| crystal | symmetry | theory | remark | result |
|---|---|---|---|---|
| CrGeAsO | Pmc21 | r2SCAN meta-GGA | - | calculated band gap 0.0 eV |
| CaO$_3$ | Aea2, #41 | r2SCAN meta-GGA | - | hole mass (along b) 2.0 m_e; hole mass (along c) 2.1 m_e; hole mass (along a) 2.3 m_e |
| FeLuSr$_2$O$_6$ | Fm-3m, #225 | r2SCAN meta-GGA | not the ground state | volume 13 Å³/atom |
| a-Ge-Se-In (34 at.% Se and 19 at.% In, balance Ge) | - | r²SCAN+rVV10 | a learned potential made the glass | density 5.36 g/cm³ |